{"formula": "Mg3InB5", "sg": "P-3m1, #164", "xc": "DFT (r2SCAN)", "unit cell volume [Å³]": 212.9, "number of atoms in the cell": 18}
{"formula": "Mo9PtRuCu", "sg": "P4mm, #99", "xc": "MACE-MPA-0 (machine-learned potential)", "unit cell volume (Z = 1) [Å³]": 183.3}
{"formula": "ordered GaAs0.75Sb0.25", "sg": "P-4m2, #115", "xc": "r²SCAN+SOC", "unit cell volume (8 atoms) [Å³]": 193.6}
{"formula": "La2PdZn2", "sg": "C2/m, #12", "xc": "PET-OMAD-S (machine-learned potential)", "unit cell volume [Å³]": 220.1, "number of formula units Z": 2, "volume per atom [Å³]": 22.01}
{"formula": "BaSnMoO6", "sg": "P-1, #2", "xc": "DFT (r2SCAN)", "unit cell volume (18 atoms) [Å³]": 266.8, "volume per atom [Å³]": 14.82}
{"formula": "CsCl-type LiAg", "sg": "Pm-3m, #221", "xc": "DFT (PBE)", "unit cell volume [Å³]": 32.22, "number of atoms in the cell": 2, "volume per atom [Å³]": 16.11}
{"formula": "Cs4PbO4", "sg": "P21/c", "xc": "r²SCAN+rVV10", "unit cell volume (36 atoms) [Å³]": 934.6}
{"formula": "LuOBiS2", "sg": "P4/nmm, #129", "xc": "r²SCAN+D3(BJ)", "unit cell volume [Å³]": 207.0, "number of atoms in the cell": 10}
{"formula": "Ta6Nb4O7", "sg": "I4/mmm, #139", "xc": "DFT (r2SCAN)", "unit cell volume [Å³]": 451.5, "number of atoms in the cell": 34}
{"formula": "Y6Au4AlGa", "sg": "Fmmm", "xc": "DFT (r2SCAN)", "unit cell volume [Å³]": 1111, "number of formula units Z": 4}
{"formula": "δ-niobium nitride", "xc": "DFT (PBE)", "unit cell volume [Å³]": 88.31, "number of atoms in the cell": 8, "volume per atom [Å³]": 11.04}
{"formula": "CsBa6Zr7O21", "sg": "R-3, #148", "xc": "DFT (PBEsol)", "unit cell volume (hexagonal axes) [Å³]": 1545, "number of atoms in the cell": 105, "volume per atom [Å³]": 14.71}
{"formula": "ordered PbS0.4Se0.2Te0.4", "sg": "Imm2, #44", "xc": "hybrid DFT (HSE06)", "unit cell volume (20 atoms) [Å³]": 606.5}
{"formula": "Sc2TeS2", "sg": "Immm, #71", "xc": "r²SCAN+rVV10", "unit cell volume [Å³]": 248.2, "number of atoms in the cell": 10, "volume per atom [Å³]": 24.82}
{"formula": "Hf2CuZn6", "sg": "P-3m1, #164", "xc": "DFT (PBEsol)", "unit cell volume [Å³]": 136.0, "number of atoms in the cell": 9, "volume per atom [Å³]": 15.11}
{"formula": "AcGaO3", "sg": "R-3c, #167", "xc": "DFT (r2SCAN)", "unit cell volume (hexagonal axes) [Å³]": 369.6, "number of formula units Z": 6, "volume per atom [Å³]": 12.32}
{"formula": "MgPt3O6", "sg": "Cmmm, #65", "xc": "DFT (r2SCAN)", "unit cell volume [Å³]": 224.0, "number of formula units Z": 2}
{"formula": "Ca6Pt5Au", "sg": "Immm", "xc": "DFT (r2SCAN)", "unit cell volume (24 atoms) [Å³]": 509.9}
{"formula": "VGeAs", "sg": "I4mm, #107", "xc": "DFT (r2SCAN)", "unit cell volume (Z = 2) [Å³]": 88.06, "volume per atom [Å³]": 14.68}
{"formula": "Co2Cr3MoO8", "sg": "R-3m", "xc": "DFT (r2SCAN)", "unit cell volume (hexagonal axes) [Å³]": 444.8, "number of atoms in the cell": 42}
{"formula": "NaMnVF7", "sg": "Cc, #9", "xc": "r²SCAN+U", "unit cell volume [Å³]": 611.6, "number of atoms in the cell": 40, "volume per atom [Å³]": 15.29}
{"formula": "Pt2NiGe2", "sg": "Amm2", "xc": "PET-OMAD-S (machine-learned potential)", "unit cell volume [Å³]": 297.8, "number of atoms in the cell": 20, "volume per atom [Å³]": 14.89}
{"formula": "Li2AgAuZrS4", "sg": "I222", "xc": "DFT (r2SCAN)", "unit cell volume [Å³]": 398.6, "number of formula units Z": 2}
{"formula": "NiCoO2", "sg": "R-3m, #166", "xc": "DFT (PBE)", "unit cell volume (hexagonal axes, Z = 3) [Å³]": 116.9, "volume per atom [Å³]": 9.745}
{"formula": "omeiite (OsAs2)", "sg": "Pnnm, #58", "xc": "DFT (PBEsol)", "unit cell volume [Å³]": 100.9, "number of formula units Z": 2}
{"formula": "Rh3Ni3Ru2Al8", "sg": "P4/mmm, #123", "xc": "DFT (PBEsol)", "unit cell volume (16 atoms) [Å³]": 202.4}
{"formula": "CoAgAs", "sg": "P4/nmm, #129", "xc": "r²SCAN+rVV10", "unit cell volume [Å³]": 90.66, "number of formula units Z": 2}
{"formula": "Sn3SSeTe", "sg": "Cm, #8", "xc": "MACE-MPA-0 (machine-learned potential)", "unit cell volume (Z = 2) [Å³]": 344.9}
{"formula": "ScAu4", "sg": "I4/m, #87", "xc": "DFT (r2SCAN)", "unit cell volume (Z = 2) [Å³]": 177.1}
{"formula": "beta-Ti3Au", "xc": "DFT (PBEsol)", "unit cell volume [Å³]": 127.7, "number of atoms in the cell": 8}
{"formula": "SrPtSb-type BaPtAs", "xc": "DFT (PBEsol)", "unit cell volume (Z = 1) [Å³]": 75.72, "volume per atom [Å³]": 25.24}
{"formula": "Co11Si5", "sg": "Pm-3m, #221", "xc": "DFT (r2SCAN)", "remark": "doubtful", "unit cell volume [Å³]": 169.0, "number of formula units Z": 1}